Crystal; Symmetry; Method; Result
Tl3AgCr4O14; C2/c; r2SCAN+rVV10; "unit-cell volume 1327 Å³; number of atoms in the cell 88; volume per atom 15.08 Å³"
alpha-K2Hg3Sn2S8; -; r2SCAN0; unit cell volume (Z = 4) 1685 Å³
Au4Ag; C2/m; r²SCAN; "conventional cell volume (Z = 2) 174.7 Å³; volume per atom 17.47 Å³"
TlWOCl4; C2/m; r2SCAN+U+rVV10; conventional cell volume (14 atoms) 326.2 Å³
Hf5Al4; P6_3/mcm; HSE; conventional cell volume (18 atoms) 346.7 Å³
Ti5SSe9; P3m1; r2SCAN+D3(BJ); "unit-cell volume 323.0 Å³; number of atoms in the cell 15"
InAlNAs; R3m; GGA-PBE; unit cell volume (hexagonal axes, Z = 3) 215.4 Å³
wurtzite InN; P63mc; LAK; "volume of the unit cell (Z = 2) 64.69 Å³; volume per atom 16.17 Å³"
RbCrS2; R3m; DFT-LDA; "volume of the conventional unit cell (hexagonal axes) 239.6 Å³; number of formula units Z 3"
CdCl2-type NiI2; R-3m; RPBE; "cell volume (hexagonal axes) 360.1 Å³; number of formula units Z 3"
CaMg2S3; C2/c; HSE; "cell volume V 466.0 Å³; number of atoms in the cell 24"
Ba2Sr2ZnAu; P-4m2; vdW-DF3-opt1; "volume of the unit cell 232.7 Å³; number of atoms in the cell 6; volume per atom 38.79 Å³"
BaSrScTaO6; F-43m; r²SCAN; "volume of the unit cell 549.8 Å³; number of atoms in the cell 40; volume per atom 13.74 Å³"
Ca3YNi6; Cm; r²SCAN; "volume of the unit cell 351.8 Å³; number of formula units Z 2"
Lu; P63/mmc; r²SCAN; "unit cell volume 57.97 Å³; number of atoms in the cell 2; volume per atom 28.98 Å³"
HfTiGe; P-62m; r²SCAN; unit cell volume (Z = 3) 158.6 Å³
NaMo2O5; P-1; r²SCAN; "volume of the conventional unit cell 380.2 Å³; number of atoms in the cell 32"
wurtzite ZnO; P6_3mc; r²SCAN; "unit cell volume 47.51 Å³; number of formula units Z 2; volume per atom 11.88 Å³"
ZrS2; R-3m; optB88-vdW; "unit-cell volume (hexagonal axes) 207.5 Å³; number of atoms in the cell 9"
Ni10Rh3H5; C2/m; r²SCAN; "volume of the conventional unit cell 321.8 Å³; number of formula units Z 2"
Ga4P2AsSb; Cm; PET-OMAD-S (machine-learned potential); volume of the unit cell (16 atoms) 362.8 Å³
Pt3Au; R-3m; r²SCAN; "unit cell volume (hexagonal axes) 189.5 Å³; number of formula units Z 3"
MgCr4O8; F-43m; GGA-PBE; "cell volume 579.6 Å³; number of formula units Z 4; volume per atom 11.15 Å³"
RuGe; R-3m; PET-OMAD-S (machine-learned potential); "volume of the conventional unit cell (hexagonal axes) 190.7 Å³; number of atoms in the cell 12"